DFT results

Q: What does GGA-PBE give for zinc-blende cadmium sulphide (space group F-43m)?
A: The unit-cell volume is 208.7 Å³ and the number of formula units Z is 4.

Task: estimate the GGA-PBEsol result for Ag5F2O4P (space group Amm2).
Answer: volume of the unit cell (Z = 2) 325.4 Å³

Q: What does r²SCAN give for Cu2PdPt5 (space group I4/mmm)?
A: The unit cell volume (16 atoms) is 229.8 Å³ and the volume per atom is 14.36 Å³.

Q: What does r²SCAN give for CaFeCl5 (space group C2/c) (remark: not the ground state)?
A: The cell volume is 723.6 Å³ and the number of formula units Z is 4.

Task: estimate the HSE06+D3(BJ) result for C12H12Br2Cl2AgN2 (space group P-1).
Answer: unit-cell volume (Z = 1) 382.8 Å³

Task: estimate the r²SCAN result for Br2H2O2PbSr (space group Cm).
Answer: unit-cell volume (Z = 2) 313.0 Å³ and volume per atom 19.56 Å³

Task: estimate the r2SCANh result for cadmium polonide (space group F-43m).
Answer: unit cell volume 303.6 Å³ and number of formula units Z 4

Q: What does HSE give for CuIn2LiTe4 (space group I-4)?
A: The conventional cell volume (16 atoms) is 507.8 Å³ and the volume per atom is 31.74 Å³.

Q: What does PET-OMat-S (machine-learned potential) give for Ti2TaNbCo12 (space group I4/mmm)?
A: The unit-cell volume (32 atoms) is 375.7 Å³ and the volume per atom is 11.74 Å³.

Q: What does HSE give for Ba3Ho2O6 (space group R-3c)?
A: The unit cell volume (hexagonal axes, 66 atoms) is 1168 Å³ and the volume per atom is 17.70 Å³.

Q: What does r²SCAN give for BiK2O6Ta (space group Fm-3m)?
A: The unit cell volume is 539.8 Å³ and the number of atoms in the cell is 40.

Task: estimate the r²SCAN result for S2Sc2Te (space group Immm).
Answer: cell volume (10 atoms) 251.8 Å³

Q: What does GGA-PBEsol give for W3Ti2SiC6 (space group P-62m)?
A: The volume of the conventional unit cell is 138.4 Å³ and the number of formula units Z is 1.

Q: What does GGA-PBEsol give for Rb2CaMgF6 (space group Fm-3m)?
A: The unit cell volume (40 atoms) is 608.1 Å³ and the volume per atom is 15.20 Å³.

Task: estimate the r²SCAN result for HfSi2Ta3 (space group Fmm2).
Answer: unit cell volume 396.7 Å³ and number of formula units Z 4

Q: What does r2SCAN+rVV10 give for AuSbSe3Sr (space group P2_1/m)?
A: The unit-cell volume is 304.7 Å³ and the number of formula units Z is 2.

Q: What does PBE0 give for Al2O7Si2 (space group C2/c)?
A: The unit cell volume (44 atoms) is 464.2 Å³.

Task: estimate the rev-vdW-DF2 result for As2CuTe2 (space group R-3m).
Answer: cell volume V (hexagonal axes) 360.2 Å³ and number of formula units Z 3

Task: estimate the SevenNet-0 (machine-learned potential) result for wurtzite MgO (space group P63mc).
Answer: cell volume V 48.97 Å³, number of formula units Z 2 and volume per atom 12.24 Å³

Task: estimate the GGA-PBEsol result for potarite (HgPd) (space group P4/mmm).
Answer: unit cell volume (Z = 1) 34.14 Å³ and volume per atom 17.07 Å³

Task: estimate the r²SCAN result for CTi2Tl2 (space group P6_3/mmc).
Answer: unit-cell volume (Z = 2) 176.5 Å³ and volume per atom 17.65 Å³

Task: estimate the GGA-PBEsol result for BiO6SbZn2 (space group R-3).
Answer: cell volume V (hexagonal axes, Z = 3) 394.8 Å³ and volume per atom 13.16 Å³

Q: What does HSE give for PbPt10Si (space group Pmmm)?
A: The unit cell volume is 186.5 Å³ and the number of formula units Z is 1.

Task: estimate the HSEsol result for Hg3Se4Tl2 (space group C2/c).
Answer: volume of the conventional unit cell 995.0 Å³, number of formula units Z 4 and volume per atom 27.64 Å³